Simulation summary

Pt2Co5Mn (space group #139) | MACE-MPA-0 (machine-learned potential) | lowest optical phonon frequency at Γ (imaginary shown as negative): 31.43 cm-1
Au3AsTe4 (space group #121) | r²SCAN | lowest optical phonon frequency at Γ (imaginary shown as negative): 23.65 cm-1
ordered Sc0.125Al0.875N (space group #156) | r²SCAN | lowest optical phonon frequency at Γ (imaginary shown as negative): 68.50 cm-1 | direction-averaged lattice contribution to the thermal conductivity at 300 K: 112.2 W/(m K) | lattice thermal conductivity perpendicular to the c axis at 300 K: 148.2 W/(m K) | phonon thermal conductivity along the c-axis at 300 K: 40.32 W/(m K) | direction-averaged lattice contribution to the thermal conductivity at 300 K with every element isotopically pure: 112.4 W/(m K)
ordered Si0.5Ge0.5 (space group #156) | GFN1-xTB (tight binding) | lowest optical phonon frequency at Γ (imaginary shown as negative): 48.64 cm-1
MgGeN2 (space group I-42d) | GGA-PBEsol | lowest optical phonon frequency at Γ (imaginary shown as negative): 248.4 cm-1 | average electronic part of the relative permittivity: 5.163 | isotropically averaged refractive index n(λ → ∞): 2.272 | birefringence (n_e − n_o): 0.089
Ca2O2Cl3 (space group #12), [100] axis strained uniaxially by -2% | r²SCAN | lowest optical phonon frequency at Γ (imaginary shown as negative): 97.80 cm-1
kesterite copper zinc germanium sulfide, under biaxial strain of +3% in the (110) plane | GGA-PBEsol | lowest optical phonon frequency at Γ (imaginary shown as negative): 79.15 cm-1
LuFr3F6 (space group #87) | GGA-PBEsol | lowest optical phonon frequency at Γ (imaginary shown as negative): -27.39 cm-1 | average electronic part of the relative permittivity: 2.445 | isotropically averaged refractive index n(λ → ∞): 1.564 | birefringence (n_e − n_o): 0.016